Computed values

* Sr2Ag2ZrS5 [C2/m]: r2SCAN meta-GGA convex hull distance ΔE_hull 13 meV/atom, cohesive energy 4.54 eV/atom, mass density 4.73 g/cm3
* Cs4OIBr [P2_1/m]: r²SCAN+rVV10 convex hull distance ΔE_hull 78 meV/atom, cohesive energy 2.86 eV/atom, mass density 4.21 g/cm3, formation energy with SOC -1.581 eV/atom
* C8H5F6NO4S2 [Fdd2]: r²SCAN+rVV10 convex hull distance ΔE_hull 326 meV/atom, cohesive energy 4.64 eV/atom, mass density 1.97 g/cm3
* MgAl2TeSe3 [P1]: r²SCAN+rVV10 convex hull distance ΔE_hull 11 meV/atom, cohesive energy 3.87 eV/atom, mass density 3.90 g/cm3, formation energy with SOC -1.020 eV/atom
* CuGeO3 [P2_1/c]: r2SCAN meta-GGA convex hull distance ΔE_hull 80 meV/atom, cohesive energy 4.58 eV/atom, mass density 5.99 g/cm3 [observed: CuGeO3 (Pmma): density 5.1 g/cm³ (300 K)]
* LiNdTiO4 [P4/nmm]: r2SCAN meta-GGA (remark: 4f levels left out) convex hull distance ΔE_hull 14 meV/atom, mass density 5.22 g/cm3
* Rb2Ni2UTe4 [P-1]: r²SCAN+rVV10 convex hull distance ΔE_hull 55 meV/atom, cohesive energy 3.86 eV/atom, mass density 6.25 g/cm3, formation energy with SOC -0.794 eV/atom
* Sr2MgPt [R3m]: r²SCAN+rVV10 convex hull distance ΔE_hull 69 meV/atom, cohesive energy 3.47 eV/atom, mass density 4.74 g/cm3, formation energy with SOC -0.485 eV/atom
* Zn3P2S8 [P-4n2]: r2SCAN meta-GGA convex hull distance ΔE_hull 0.0 meV/atom, cohesive energy 3.26 eV/atom, mass density 3.06 g/cm3
* Rb2PtI4Cl2 [C2/m]: r²SCAN+rVV10 convex hull distance ΔE_hull 17 meV/atom, cohesive energy 2.91 eV/atom, mass density 5.00 g/cm3, formation energy with SOC -1.099 eV/atom
* Rb3Sm2HoTe6 [C2/m]: r²SCAN+rVV10 (remark: 4f levels left out) convex hull distance ΔE_hull 1 meV/atom, mass density 5.51 g/cm3
* Ca3NbAs3O [Pnma]: r2SCAN meta-GGA convex hull distance ΔE_hull 0.0 meV/atom, cohesive energy 4.67 eV/atom, mass density 3.85 g/cm3
* Ag2TiSiO5 [P4/nmm]: r2SCAN meta-GGA convex hull distance ΔE_hull 37 meV/atom, cohesive energy 5.39 eV/atom, mass density 5.39 g/cm3
* BiSiSe3 [R-3]: r²SCAN+rVV10 convex hull distance ΔE_hull 0.0 meV/atom, cohesive energy 3.57 eV/atom, mass density 5.75 g/cm3, formation energy with SOC -0.423 eV/atom
* Li2ZrSe3 [C2/m]: r2SCAN meta-GGA convex hull distance ΔE_hull 0.0 meV/atom, cohesive energy 4.28 eV/atom, mass density 4.56 g/cm3
* TlPuBr5 [C2/c]: r²SCAN+rVV10 convex hull distance ΔE_hull 63 meV/atom, cohesive energy 3.29 eV/atom, mass density 5.90 g/cm3, formation energy with SOC -1.354 eV/atom
* Pb2MnSnCl8 [P2/m]: r²SCAN+U+rVV10 convex hull distance ΔE_hull 70 meV/atom, mass density 4.21 g/cm3, formation energy with SOC -1.264 eV/atom
* In2ZrBr6 [P21/c]: r²SCAN+rVV10 convex hull distance ΔE_hull 0.0 meV/atom, cohesive energy 3.48 eV/atom, mass density 4.63 g/cm3
* Li3BiMg2O6 [C2/m]: r2SCAN meta-GGA convex hull distance ΔE_hull 0.0 meV/atom, cohesive energy 4.40 eV/atom, mass density 5.21 g/cm3, formation energy with SOC -2.074 eV/atom
* La(SeO3)Cl [Pnma]: r2SCAN meta-GGA convex hull distance ΔE_hull 0.0 meV/atom, cohesive energy 4.93 eV/atom, mass density 3.94 g/cm3
* CaTaNbO6 [P-31c]: r2SCAN meta-GGA convex hull distance ΔE_hull 47 meV/atom, cohesive energy 6.89 eV/atom, mass density 5.70 g/cm3, formation energy with SOC -3.161 eV/atom
* Li2HgPuCl8 [P2/m]: r²SCAN+U convex hull distance ΔE_hull 30 meV/atom, mass density 4.08 g/cm3
* K2Sb(CO3)(PO4) [P2_1/m]: r2SCAN meta-GGA convex hull distance ΔE_hull 0.0 meV/atom, cohesive energy 4.92 eV/atom, mass density 2.85 g/cm3, formation energy with SOC -1.988 eV/atom
* BaMg2Al2N4 [Cm]: r2SCAN meta-GGA convex hull distance ΔE_hull 6 meV/atom, cohesive energy 4.74 eV/atom, mass density 4.25 g/cm3
* Ho6WO12 [R-3]: r2SCAN meta-GGA (remark: 4f levels left out) convex hull distance ΔE_hull 0.0 meV/atom, mass density 9.03 g/cm3, formation energy with SOC -3.668 eV/atom
* Ba6Pd5O15 [C2]: r2SCAN meta-GGA convex hull distance ΔE_hull 2 meV/atom, cohesive energy 4.70 eV/atom, mass density 6.61 g/cm3
* Rb3RuOF5 [I4mm]: r2SCAN meta-GGA convex hull distance ΔE_hull 36 meV/atom, cohesive energy 4.04 eV/atom, mass density 4.06 g/cm3
* HgInGaTe4 [I-4]: r²SCAN+rVV10 convex hull distance ΔE_hull 0.0 meV/atom, cohesive energy 2.71 eV/atom, mass density 6.39 g/cm3, formation energy with SOC -0.367 eV/atom
* K3TlCr2O8 [P-3m1]: r2SCAN meta-GGA convex hull distance ΔE_hull 44 meV/atom, cohesive energy 4.41 eV/atom, mass density 3.67 g/cm3, formation energy with SOC -1.941 eV/atom
* CsNp(SO4)2 [P2_1/c]: r²SCAN+U convex hull distance ΔE_hull 0.0 meV/atom, mass density 5.03 g/cm3
* K2Ho2PaSe6 [C2/m]: r²SCAN+rVV10 (remark: 4f levels left out) convex hull distance ΔE_hull 13 meV/atom, mass density 5.42 g/cm3, net magnetisation without the 4f contribution 1 μB per formula unit, formation energy with SOC -1.914 eV/atom
* Na8ZrSi6O18 [R-3m]: r2SCAN meta-GGA convex hull distance ΔE_hull 0.0 meV/atom, cohesive energy 5.60 eV/atom, mass density 3.01 g/cm3